1. TeSe3O8 (Pm), under uniaxial strain of +1% in the [010] direction: HSE06+BSE binding energy of the lowest direct exciton 0.682 eV, energy of the lowest bright exciton 4.185 eV, onset of strong absorption (10 per μm) 4.039 eV, reflectance at 589 nm 15.41 %, refractive index at 589 nm 2.292
2. Cs3Sr2US6 (C2/m): r2SCAN+rVV10 electrons per atom (filled shells, Cs 5p) 6.0, band centre from the valence band top (filled shells, Cs 5p) -8.32 eV, electrons per atom (filled shells, U 6d) 2.7, electrons per atom (filled shells, U 5f) 2.8, band centre from the valence band top (filled shells, U 5f) -0.81 eV, electrons per atom (filled shells, S 3p) 5.0